Computed values

Compound; Space group; Theory; Remark; Result
orthorhombic CaMg2Ag; Cmcm, No. 63; PBEsol; -; "cell volume V 385.1 Å³; number of formula units Z 4"
orthorhombic Zr4GeN2; Cmcm, No. 63; r2SCAN; -; cell volume V (28 atoms) 436.0 Å³
GaSbTe2; R-3m; r2SCAN+rVV10; -; cell volume V (hexagonal axes, Z = 3) 345.6 Å³
monoclinic NbWS5; P21/m, No. 11; r2SCAN+rVV10; -; "cell volume V 895.9 Å³; number of atoms in the cell 42"
monoclinic barium molybdate (BaMoO4); P21/m, No. 11; PBEsol; -; cell volume V (Z = 2) 202.1 Å³
cubic LiNbIrAl; F-43m, No. 216; PBEsol; -; "cell volume V 228.3 Å³; number of atoms in the cell 16"
orthorhombic Sc2Ag; Cmcm, No. 63; r2SCAN; -; "cell volume V 258.0 Å³; number of formula units Z 4; volume per atom 21.50 Å³"
monoclinic SrSbH; P21/m, No. 11; PBEsol; -; "cell volume V 149.2 Å³; number of atoms in the cell 6"
SbP; P-3m1; LDA; doubtful: it relaxed to a cell whose proportions differ from the given one's by over 8%; cell volume V (4 atoms) 98.26 Å³
hexagonal CsMgCl3; P63/mmc; PBE; -; "cell volume V 299.7 Å³; number of atoms in the cell 10"
triclinic C28H24N8O10Zn; P-1, No. 2; r2SCAN+rVV10; -; cell volume V (Z = 1) 647.5 Å³
Sr2ScAsO6; R-3; PBEsol; -; "cell volume V (hexagonal axes) 354.6 Å³; number of formula units Z 3"
monoclinic MgBeSbN3; P21, No. 4; r2SCAN+rVV10; -; "cell volume V 136.6 Å³; number of formula units Z 2"
tetragonal Hf2InAl; P4/mmm, No. 123; r2SCAN+rVV10+SOC; -; "cell volume V 78.76 Å³; number of formula units Z 1"
cubic Ta7Co; Im-3m, No. 229; optB86b-vdW; -; cell volume V (Z = 2) 271.4 Å³
AgFeRh4Al2; P4/mmm; r2SCAN; -; "cell volume V 111.0 Å³; number of atoms in the cell 8; volume per atom 13.87 Å³"
orthorhombic CsGaOTe; Pmm2, No. 25; MACE-MPA-0 (machine-learned potential); -; "cell volume V 122.9 Å³; number of formula units Z 1; volume per atom 30.73 Å³"
rhombohedral SnGe2Sb2S6; R3m, No. 160; r2SCAN+rVV10; -; cell volume V (hexagonal axes, 33 atoms) 775.0 Å³
Ag4Au4Al; Cm; HSE06; -; cell volume V (18 atoms) 310.8 Å³
MnCr2SnO6; R3; HSE06; -; cell volume V (hexagonal axes, Z = 3) 318.9 Å³
rhombohedral TaSiC2; R3m, No. 160; PBEsol; -; cell volume V (hexagonal axes, Z = 3) 146.0 Å³
tetragonal MnGeTeO6; P42nm, No. 102; r2SCAN+U+rVV10; -; "cell volume V (Z = 2) 193.0 Å³; volume per atom 10.72 Å³"
rhombohedral Zr2Hf3Ir; R-3m, No. 166; SevenNet-l3i5 (machine-learned potential); -; cell volume V (hexagonal axes, 18 atoms) 386.6 Å³
CaZrAs2O8; C2/m; PBEsol; -; "cell volume V 341.5 Å³; number of formula units Z 2"